First-principles data

When the (102) surface of Ba2FeO3F in P4/nmm (ending in half a plane of O over Fe, half a plane of Ba, O, half a plane of O and F, from the bulk band edges) is calculated with r2SCAN+U, the surface electron affinity is 1.08 eV.
We ran r2SCAN+U on MnCoRb2Cl6 in R-3m and found that its electron mass m* in the basal (ab) plane is 19 m0.
We ran r2SCAN on Zn2RuSi in P6_3/mmc and found that its Vzz(Ru) is -13.5 ×10²¹ V/m², its EFG asymmetry (Ru) is 0.00, its Ru quadrupolar coupling magnitude is 151 MHz, its highest pure quadrupole resonance frequency of ruthenium is 45.2 MHz, its Vzz(Zn) is -3.05 ×10²¹ V/m² and its EFG asymmetry (Zn) is 0.00.
When the (111) surface of half-Heusler MgAuSn in F-43m (ending in Mg over Au) is calculated with r2SCAN, the WF is 3.06 eV.
We ran r2SCAN+rVV10 with independent particles and HSE06's gap, at long wavelengths on Ga2SiSe in I-42d (gap: HSE06, wavelength: 2000, thickness: 500) and found that its zero-frequency IPA refractive index n(0) is 3.22 and its static birefringence Δn (IPA) is 0.054.
When GaAs is calculated with ensemble Monte Carlo (on r2SCAN's valleys corrected by HSE06), the percentage fall in electron velocity from its maximum on doubling the field is 28 %, the electron peak velocity v_peak is 1.94 10⁷ cm/s, the field required for 90% of maximum electron velocity is 2.5 kV/cm, the MC-simulated electron mobility μn along the applied field is 9700 cm² V⁻¹ s⁻¹, the electric field at peak electron drift velocity is 3.5 kV/cm and the mean electron energy ⟨E⟩ (F = 100 kV/cm) is 0.701 eV.
When ordered Sr0.5Ca1.5RuO4 in Iba2 is calculated with HSE06, the computed E_gap is 0.00 eV.
When SbTe in I4/mmm is calculated with HSEsol, the DOS near EF (about ±0.2 eV) is 0.311 states/eV per atom and the average band velocity magnitude at EF is 13.40 10⁵ m/s.
When Sr2MgRh4Ge3 in P-4m2 is calculated with r2SCAN (remark: metallic, and in good metals electrons carry most of the heat), the ratio of bulk modulus to shear modulus is 2.46, the longitudinal sound velocity is 4.82 km s⁻¹, the transverse acoustic velocity is 2.47 km s⁻¹, the vm is 2.77 km s⁻¹, the θD is 309 K and the minimal lattice thermal conductivity (k_min) is 0.76 W m⁻¹ K⁻¹.
When TiZr3N in Pm-3m is calculated with r2SCAN, the Drude plasma frequency is 3.02 eV, the Fermi-surface rms average of vF is 3.37 ×10⁵ m/s and the figure of merit ρ0λ is 18.6 ×10⁻¹⁶ Ω m².
When the SrMg2Bi2(10-11) [P-3m1]/B(10-11) [R-3m] interface is calculated with r2SCAN+rVV10, the shortest distance across the interface is 2.16 Å.
We ran r2SCAN+rVV10 on AlGaCaSe4 in P4/nbm and found that its Vzz(Ca) is 0.81 ×10²¹ V/m², its EFG asymmetry (Ca) is 0.00, its Ca quadrupolar coupling magnitude is 0.800 MHz, its highest pure quadrupole resonance frequency of calcium is 0.171 MHz, its Vzz(Ga) is -1.35 ×10²¹ V/m² and its EFG asymmetry (Ga) is 0.00.
We ran r2SCAN on TiZr2N in Immm and found that its Drude plasma frequency is 3.52 eV, its Fermi-surface rms average of vF is 3.73 ×10⁵ m/s, its figure of merit ρ0λ is 16.1 ×10⁻¹⁶ Ω m², its minimum plasma energy ħω_p is 2.72 eV, its maximum plasma frequency is 4.56 eV and its product of resistivity and electron mean free path along the most favourable axis is 9.69 ×10⁻¹⁶ Ω m².
We ran OFR2 on U3O8 in Cmmm (Cmmm symmetry prior to relaxation) (remark: doubtful: it includes the strain energy of another functional's geometry) and found that its heat of formation is -3.27 eV/atom. In experiments on U3O8 (Amm2), the formation enthalpy is -3571 kJ/mol (298 K).
We ran r2SCAN+rVV10 shifted to the HSE06 gap on NO2OsF6 in Cmmm and found that its photon energy at which the direct absorption coefficient reaches 1 μm⁻¹ is 3.63 eV, its computed energy difference ΔE (absorption onset minus band gap) is 0.03 eV, its photon energy at which the direct absorption coefficient reaches 10 μm⁻¹ is 3.80 eV, its direct optical absorption coefficient α at λ = 589 nm is 0.00 per μm and its theoretical maximum power conversion efficiency of a 0.5 μm thick solar cell from direct absorption is 0.7 %.
We ran r2SCAN on AuGeSi in Amm2 and found that its mean net atomic charge of Au from Bader analysis is -0.72 e, its mean net atomic charge of Ge from Bader analysis is -0.02 e and its mean net atomic charge of Si from Bader analysis is 0.74 e.
When AgV3 in Cmmm is calculated with r2SCAN, the maximum spin moment within an atomic sphere is 0.74 μB.
We ran LDA on PtRb2P2 in Cmcm and found that its heat of formation is -0.55 eV/atom.
When Zr on Sc's site next to a vacancy of O in cubic Sc2O3 in Ia-3 is calculated with HSE06, the Eb (energy released on pairing) for Zr(Sc)⁺¹ + V(O)⁺² ⇌ (Zr(Sc)–V(O))⁺³ is -0.86 eV, the Eb (energy released on pairing) for Zr(Sc)⁺¹ + V(O)⁺¹ ⇌ (Zr(Sc)–V(O))⁺² is -0.43 eV, the Eb (energy released on pairing) for Zr(Sc)⁺¹ + V(O)⁰ ⇌ (Zr(Sc)–V(O))⁺¹ is 0.11 eV, the Eb (energy released on pairing) for Zr(Sc)⁰ + V(O)⁰ ⇌ (Zr(Sc)–V(O))⁰ is 0.47 eV, the Eb (energy released on pairing) for Zr(Sc)⁻¹ + V(O)⁰ ⇌ (Zr(Sc)–V(O))⁻¹ is 0.38 eV and the Eb (energy released on pairing) for Zr(Sc)⁻¹ + V(O)⁻¹ ⇌ (Zr(Sc)–V(O))⁻² is 0.25 eV.
We ran HSE06 on a (11-2) slab of Zr2HfCa3N6 in C2/m (terminated by 3 N over Ca3HfZr2, from the bulk band edges) and found that its surface IP is 3.83 eV.
We ran PBEsol+DMFT on GaNiW in P-62m and found that its largest lasting magnetic moment of any d shell in the paramagnetic regime is 0.065 μB, its largest equal-time local magnetic moment of any d shell is 1.046 μB and its effective mass enhancement is 1.104.
We ran r2SCAN+rVV10 on Bi2Cu4O in Cmcm and found that its net spin moment is 0.00 μ_B/atom.
When the PtSb(10-10) [P6_3/mmc]/Li2Se(111) [Fm-3m] interface is calculated with r2SCAN+rVV10 (remark: this method failed a lab check: work of separation), the W_sep is 0.345 J m⁻².
When a (0001) slab of Zn4Cu2Mg in R-3m (film 6.2 angstroms in thickness) is calculated with r2SCAN, the surface energy per unit area is 1.12 J m⁻².
We ran PBEsol on a neutral Zn(Cu) center (5-fold site) in Zn7Cu4La3 in C2/m (28-atom supercell) (remark: doubtful: it relaxed to a cell whose proportions differ from the given one's by over 8%) and found that its DOS near EF (about ±0.4 eV) is 0.541 states/eV per atom.
We ran LDA on NbAgSe3 in Cmcm and found that its DOS near EF (about ±0.2 eV) is 0.123 states/eV per atom.
We ran r2SCAN on BeHgCsF6 in C2 and found that its mh* normal to the bc plane is 40 m0.
We ran r2SCAN+rVV10 on Sr2PdAs2 in C2/m and found that its density of states at the Fermi level is 0.43 per eV per atom.
When a (100) slab of Ru2ScP2 in I4/mmm (film 6.0 angstroms in thickness) is calculated with LDA, the DOS near EF (about ±0.2 eV) is 0.668 states/eV per atom.
When BiAg2IO6 in R-3 is calculated with r2SCAN+rVV10, harmonic, the r2SCAN frequency of the lowest optical mode at Γ (negative values denote imaginary frequencies) is 61 cm-1, the r2SCAN maximum zone-center phonon frequency without the nonanalytic correction is 677 cm-1, the ω_min at cell-doubling q-points (r2SCAN, negative if imaginary) is -26 cm-1, the r²SCAN minimum phonon frequency (negative if imaginary, otherwise set to 0) is -26 cm-1 and the highest r2SCAN phonon frequency is 686 cm-1.
We ran r2SCAN on the (010) surface of BaCuBiTe3 in P21/m (4.4 Å film) and found that its surface energy per unit area is 0.31 J m⁻².
When AgNb2O6 in P21/c is calculated with HSE06, the computed E_gap is 1.92 eV.